Simulation summary

FeMg3O4 (C2/m) by r2SCAN+U shifted to the HSE06 gap → refractive index in the long-wavelength limit 1.82, high-frequency dielectric constant ε_∞ 3.31, index of refraction at 589 nm 1.85, birefringence in the long-wavelength limit 0.014, birefringence at 589 nm 0.017, ν_d 42
C5H13N3O5 (P2_1) by r2SCAN+rVV10 shifted to the HSE06 gap → refractive index in the long-wavelength limit 1.58, high-frequency dielectric constant ε_∞ 2.50, index of refraction at 589 nm 1.60, birefringence in the long-wavelength limit 0.119, birefringence at 589 nm 0.128, ν_d 58
RbTlSe2 (I4/mcm) by r2SCAN+rVV10 shifted to the HSE06 gap → refractive index in the long-wavelength limit 2.60, high-frequency dielectric constant ε_∞ 6.75, index of refraction at 589 nm 3.10, birefringence in the long-wavelength limit 0.308, birefringence at 589 nm 0.263, direct optical absorption onset E_onset at 1 μm⁻¹ 2.02 eV
NiSrF4 (Cmcm) by r2SCAN+U shifted to the HSE06 gap → refractive index in the long-wavelength limit 1.51, high-frequency dielectric constant ε_∞ 2.28, index of refraction at 589 nm 1.52, birefringence in the long-wavelength limit 0.020, birefringence at 589 nm 0.021, ν_d 73
SnCa3I8 (R-3m) by r2SCAN+rVV10 shifted to the HSE06 gap → refractive index in the long-wavelength limit 2.13, high-frequency dielectric constant ε_∞ 4.55, index of refraction at 589 nm 2.26, birefringence in the long-wavelength limit 0.037, birefringence at 589 nm 0.055, ν_d 11
AlSe (aluminum monoselenide) (P6_3mc) by r2SCAN+rVV10 shifted to the HSE06 gap → refractive index in the long-wavelength limit 2.50, high-frequency dielectric constant ε_∞ 6.24, index of refraction at 589 nm 2.68, birefringence in the long-wavelength limit 0.128, birefringence at 589 nm 0.161, direct optical absorption onset E_onset at 1 μm⁻¹ 3.00 eV
VMgRbBr6 (C2) by r2SCAN+U+rVV10 shifted to the HSE06 gap → refractive index in the long-wavelength limit 1.79, high-frequency dielectric constant ε_∞ 3.22, index of refraction at 589 nm 1.85, birefringence in the long-wavelength limit 0.030, birefringence at 589 nm 0.048, direct optical absorption onset E_onset at 1 μm⁻¹ 2.73 eV
FeMnBiSrO6 (R3) by r2SCAN+U shifted to the HSE06 gap → refractive index in the long-wavelength limit 2.56, high-frequency dielectric constant ε_∞ 6.58, index of refraction at 589 nm 2.80, birefringence in the long-wavelength limit 0.019, birefringence at 589 nm 0.016, direct optical absorption onset E_onset at 1 μm⁻¹ 2.69 eV